crystal; space group; system; theory; remark; result
CdAlSbS; R3m; (11-20) slab, d_slab = 8.5 Å; HSE06; -; surface ionization energy 5.71 eV
La3Pd4Zn4; Immm; -; r2SCAN; -; "11 component of the elastic stiffness tensor in Voigt notation 124 GPa; 12 component of the elastic stiffness tensor in Voigt notation 82.5 GPa; 13 component of the elastic stiffness tensor in Voigt notation 62.4 GPa; 22 component of the elastic stiffness tensor in Voigt notation 108 GPa; 23 component of the elastic stiffness tensor in Voigt notation 60.5 GPa; 33 component of the elastic stiffness tensor in Voigt notation 131 GPa"
HfCu; P4/nmm; (102) slab; r²SCAN+D4; -; surface formation energy 2.10 J/m²
BiTeO4; Cc; -; r2SCAN; signs depend on the cell's orientation; "piezoelectric charge coefficient d11 31.8 pC/N; piezoelectric charge coefficient d12 23.1 pC/N; piezoelectric charge coefficient d13 -56.1 pC/N; piezoelectric charge coefficient d15 -3.7 pC/N; piezoelectric charge coefficient d24 11.2 pC/N; piezoelectric charge coefficient d26 1.5 pC/N"
johachidolite (CaAlB3O7); -; -; r2SCAN; -; incompressibility 198 GPa
GdPo; P-6m2; -; r²SCAN+rVV10; -; Fermi-level DOS including spin-orbit effects 0.13 per eV per atom
SrZnAl2S5; P21; -; r2SCAN; -; "volumetric mass density 3.00 g cm⁻³; energy relative to competing phases 94 meV atom⁻¹; cohesive energy of the solid 4.25 eV per atom"
Sr2Rh4CuSb3; P-4m2; -; r2SCAN; -; formation enthalpy -0.67 eV per atom